DFT results

| Formula | Symmetry | Functional | Remark | Result |
|---|---|---|---|---|
| intermetallic FePt4 | I4/m, No. 87 | r2SCAN meta-GGA | - | transverse elastic wave velocity in the polycrystal 2.026 km/s; θD^el 276.3 K |
| amorphous Ge18.3Si15O66.7 | - | r2SCAN meta-GGA | a learned potential made the glass | ε(0) 4.645 |
| Na2NiGaO4 | P2/m | HSE06 hybrid DFT | - | magnitude of the largest Ni magnetic moment within atomic spheres 0.90 μB |
| Sc2Co3Ge4 (scandium cobalt germanide) | Cmce, No. 64 | r2SCAN meta-GGA | - | electric field gradient Vzz at Sc -2.06 ×10²¹ V/m²; asymmetry parameter of the electric field gradient at Sc 0.72; size of the Sc NMR quadrupolar coupling CQ 11.0 MHz; Sc NQR frequency ν_NQR (highest line) 2.22 MHz |
| C19H16O3 | P-1 | r2SCAN+rVV10 | - | hole eff. mass (3° from [1−11]) 1.9 m_e; mh* (22° from b*) 2.7 m_e |
| CaFe2Br8 | C2/m | HSE06 hybrid DFT | - | computed smallest direct gap 2.92 eV |
| La2FeRuAs2O2 | P-4m2 | r2SCAN meta-GGA | - | asymmetry parameter of the electric field gradient at Ru 0.00; electric field gradient Vzz at As 1.52 ×10²¹ V/m²; asymmetry parameter of the electric field gradient at As 0.20 |
| BaMgZn2Ge2 (barium magnesium zinc germanide) | P-3m1, No. 164 | r2SCAN meta-GGA | - | 5d-projected local density of states at the Fermi level per eV per barium atom 0.21; 3d-projected local density of states at the Fermi level per eV per zinc atom 0.009; 4s-projected local density of states at the Fermi level per eV per germanium atom 0.020; 4p-projected local density of states at the Fermi level per eV per germanium atom 0.21 |